According to hybrid DFT (HSE06), ordered Mo0.5W0.5Au4 [Cmmm] has a unit-cell volume of 339.0 Å³ and a number of atoms in the cell of 20.

According to DFT (r2SCAN), O2Ti [P3_121] has a unit-cell volume of 161.8 Å³ and a number of atoms in the cell of 9.

According to r2SCAN+rVV10, ClMoS [F-43m] has a unit-cell volume (48 atoms) of 912.0 Å³.

According to MACE-MPA-0+D3(BJ) (machine-learned potential), BaMnO3 [P6_3mc] has a unit-cell volume (Z = 2) of 142.4 Å³.

At the r2SCAN+D4 level, YbAl2 [Fd-3m] shows a unit-cell volume (24 atoms) of 474.0 Å³.

At the AM05 level, ordered Mg0.5Cd0.5S [I4_1/amd] shows a unit-cell volume of 300.3 Å³ and a number of atoms in the cell of 16.

According to DFT (PBEsol), Co4RhRu2 [Cm] has a unit-cell volume (14 atoms) of 165.7 Å³ and a volume per atom of 11.83 Å³.

At the PET-OMAD-S (machine-learned potential) level, Sc2ZnAl [P4/mmm] shows a unit-cell volume (4 atoms) of 73.61 Å³.

According to rVV10, GePdSi [I-4m2] has a unit-cell volume (Z = 2) of 110.3 Å³.

According to r2SCAN+U+rVV10, Br6HgTi2 [C2/m] has a unit-cell volume of 637.4 Å³ and a number of formula units Z of 2.

According to MACE-MPA-0 (machine-learned potential), AgCa2Pd2 [C2/c] has a unit-cell volume of 451.4 Å³ and a number of formula units Z of 4.

According to rigid-ion Morse (force field), Ba4CaO6Sr [C2/m] has a unit-cell volume (24 atoms) of 452.2 Å³.

At the DFT (r2SCAN) level, Ba2MoNbO6 [I4_1/amd] shows a unit-cell volume (80 atoms) of 1095 Å³ and a volume per atom of 13.69 Å³.

According to DFT (PBEsol), NpSe [Fm-3m] has a unit-cell volume of 184.2 Å³, a number of atoms in the cell of 8 and a volume per atom of 23.02 Å³.

At the DFT (r2SCAN) level, Hf2KLaS6 [Cm] shows a unit-cell volume of 601.6 Å³ and a number of atoms in the cell of 20.

At the DFT (r2SCAN) level, Ce2Ru2Sn [Cmmm] shows a unit-cell volume (Z = 2) of 220.1 Å³.